Crystal; Space group; Functional; Remark; Net magnetic moment [μB per formula unit]
LaZn2Si2; I4/mmm; r²SCAN; -; 0.00
FeMo3; Fm-3m; GGA-PBE; another spin order may be lower; 2.09
ThMnOsGe2; I-4m2; r²SCAN; -; 0.00
MnPd5Zn2; I4/mmm; r²SCAN; -; 0.00
Ba2PtO3; Immm; r2SCAN+rVV10; -; 0.00
Ag2PdAuCl8; P-1; r2SCAN+rVV10; -; 0.98
CuB2P5; I-42m; r²SCAN; -; 0.00
NaAuSe2; P2_1/c; r2SCAN+rVV10; -; 0.00
K3Sr2Ca2Bi3F20; Cmm2; r²SCAN; -; 0.00
Mg8Ir2MnCu; P422; GGA-PBEsol; not the ground state; 4.20
Zn(N3)2; C2; HSE; -; 0.00
spinel tricobalt tetrasulfide; -; OFR2; in its own antiferromagnetic order; 0.00
MnTaNb2S6; P6_322; r2SCAN+rVV10; -; 4.29
ErZn12; I4/mmm; r²SCAN; 4f moments left out; 0.00
NaLiBi2O4; C2; r²SCAN; -; 0.00
MnCo7; P4/mmm; GGA-PBE; another spin order may be lower; 11.11
Rb2MnHgF6; Fm-3m; PBEsol+U; other calculations of this phase find no net moment; 5.0
Ni3Zn3CrO8; C2/m; r²SCAN; -; 0.3
CsFePuCl6; C2; r2SCAN+U+rVV10; -; 1.00
Be2InPN4; I-42m; r2SCAN+rVV10; -; 0.00
Eu2Ag6AlGa3; P-6m2; HSE; another spin order may be lower; 14.65
La36WMo5O72; P-1; r²SCAN; -; 0.00
MnRu3Ga4; R-3m; r²SCAN; -; 3.29
TiW3; Fm-3m; r²SCAN; -; 0.00